Simulation summary

According to r2SCAN+SOC, holes in Cd2OTe (I-42d) (remark: The undoped crystal's own electrons and holes change the coefficient by 10 μV/K or more up to 10²⁰ per cm³ at 300 K, up to 10²⁰ at 600 K and up to 10²¹ at 900 K, and the second set's often at heavier doping and lower temperature too. Those values, of which some even have their sign reversed, hang on the gap, and on giving electrons and holes the same relaxation time. r2SCAN usually makes a gap too narrow. HSE06 gives these bands a gap of 0.41 eV) has a Seebeck coefficient at 300 K (doping 1e+18 per cm³) of -66 μV/K, a Seebeck coefficient at 300 K (doping 1e+19 per cm³) of 63 μV/K, a Seebeck coefficient at 300 K (doping 1e+20 per cm³) of 258 μV/K and a Seebeck coefficient at 300 K (doping 1e+21 per cm³) of 105 μV/K.

According to r2SCAN+SOC, electrons in the conduction band of Cl6PtRb2 (Fm-3m) has a Seebeck coefficient at 300 K (doping 1e+18 per cm³) of -547 μV/K, a Seebeck coefficient at 300 K (doping 1e+19 per cm³) of -350 μV/K, a Seebeck coefficient at 300 K (doping 1e+20 per cm³) of -166 μV/K and a Seebeck coefficient at 300 K (doping 1e+21 per cm³) of -46 μV/K.

According to HSE06+SOC, holes in F8SnSr2 (C2/m) has a Seebeck coefficient at 300 K (doping 1e+18 per cm³) of 732 μV/K, a Seebeck coefficient at 300 K (doping 1e+19 per cm³) of 534 μV/K, a Seebeck coefficient at 300 K (doping 1e+20 per cm³) of 334 μV/K and a Seebeck coefficient at 300 K (doping 1e+21 per cm³) of 121 μV/K.

At the r2SCAN+SOC level, holes in C12H18BaN8O10 (C2) shows a Seebeck coefficient at 300 K (doping 1e+18 per cm³) of 722 μV/K, a Seebeck coefficient at 300 K (doping 1e+19 per cm³) of 524 μV/K, a Seebeck coefficient at 300 K (doping 1e+20 per cm³) of 324 μV/K and a Seebeck coefficient at 300 K (doping 1e+21 per cm³) of 109 μV/K.

According to r2SCAN+SOC, holes in CdBeS2 (Pmc21) has a Seebeck coefficient at 300 K (doping 1e+18 per cm³) of 504 μV/K, a Seebeck coefficient at 300 K (doping 1e+19 per cm³) of 308 μV/K, a Seebeck coefficient at 300 K (doping 1e+20 per cm³) of 133 μV/K and a Seebeck coefficient at 300 K (doping 1e+21 per cm³) of 43 μV/K.

According to HSE06+SOC, holes in Ba3Ga3NbSi2O14 (P321) has a Seebeck coefficient at 300 K (doping 1e+18 per cm³) of 702 μV/K, a Seebeck coefficient at 300 K (doping 1e+19 per cm³) of 504 μV/K, a Seebeck coefficient at 300 K (doping 1e+20 per cm³) of 306 μV/K and a Seebeck coefficient at 300 K (doping 1e+21 per cm³) of 115 μV/K.

At the r2SCAN+SOC level, holes in C4H6O6Zn (P2_1/c) shows a Seebeck coefficient at 300 K (doping 1e+18 per cm³) of 814 μV/K, a Seebeck coefficient at 300 K (doping 1e+19 per cm³) of 615 μV/K, a Seebeck coefficient at 300 K (doping 1e+20 per cm³) of 417 μV/K and a Seebeck coefficient at 300 K (doping 1e+21 per cm³) of 217 μV/K.

At the HSE06+SOC level, holes in C10H24BrN2NaO5 (C2) (remark: The holes are so heavy that they may hop rather than move in bands, which the calculation assumes) shows a Seebeck coefficient at 300 K (doping 1e+18 per cm³) of 768 μV/K, a Seebeck coefficient at 300 K (doping 1e+19 per cm³) of 569 μV/K, a Seebeck coefficient at 300 K (doping 1e+20 per cm³) of 370 μV/K and a Seebeck coefficient at 300 K (doping 1e+21 per cm³) of 166 μV/K.

According to r2SCAN+SOC, holes in As2BaCa2O8 (R-3) (remark: The holes are so heavy that they may hop rather than move in bands, which the calculation assumes) has a Seebeck coefficient at 300 K (doping 1e+18 per cm³) of 808 μV/K, a Seebeck coefficient at 300 K (doping 1e+19 per cm³) of 609 μV/K, a Seebeck coefficient at 300 K (doping 1e+20 per cm³) of 412 μV/K and a Seebeck coefficient at 300 K (doping 1e+21 per cm³) of 219 μV/K.

At the HSE06+SOC level, electrons in BaTiSi3O9 (P-6c2) (remark: The electrons are so heavy that they may hop rather than move in bands, which the calculation assumes) shows a Seebeck coefficient at 300 K (doping 1e+18 per cm³) of -823 μV/K, a Seebeck coefficient at 300 K (doping 1e+19 per cm³) of -624 μV/K, a Seebeck coefficient at 300 K (doping 1e+20 per cm³) of -426 μV/K and a Seebeck coefficient at 300 K (doping 1e+21 per cm³) of -231 μV/K.

According to HSE06+SOC, holes in BeLiP (P4/nmm) has a Seebeck coefficient at 300 K (doping 1e+18 per cm³) of 565 μV/K, a Seebeck coefficient at 300 K (doping 1e+19 per cm³) of 367 μV/K, a Seebeck coefficient at 300 K (doping 1e+20 per cm³) of 175 μV/K and a Seebeck coefficient at 300 K (doping 1e+21 per cm³) of 42 μV/K.

According to HSE06+SOC, electrons in half-Heusler LuNiBi (F-43m) has a Seebeck coefficient at 300 K (doping 1e+18 per cm³) of -32 μV/K, a Seebeck coefficient at 300 K (doping 1e+19 per cm³) of -219 μV/K, a Seebeck coefficient at 300 K (doping 1e+20 per cm³) of -184 μV/K and a Seebeck coefficient at 300 K (doping 1e+21 per cm³) of -43 μV/K.